HSE06 hybrid DFT run on GeSb2O5 (space group C2/c) finished: total spin moment = 0.00 μB/formula unit
WC run on awaruite (Ni3Fe) finished: total spin moment = 4.69 μB/formula unit
r²SCAN+rVV10 run on RuSeS (space group #198) finished: net moment per formula unit = 0.00 μB
HSE06 hybrid DFT run on Rb4OsO4 (space group #12) (remark: other calculations of this phase find no net moment) finished: net magnetic moment = 2.00 μB per formula unit
r2SCAN meta-GGA run on CuSb2VO6 (space group P21/c) finished: magnetic moment = 0.00 μB/formula unit
r2SCAN meta-GGA run on Na4MoO4 (space group Cmcm) finished: magnetic moment = 0.00 μB/formula unit
r²SCAN+rVV10 run on Ag2SiTe2S (space group #36) finished: total magnetic moment per formula unit = 0.00 μB
r2SCAN meta-GGA run on KHf2ZrC2O2 (space group #166) finished: net magnetic moment = 0.00 μB/formula unit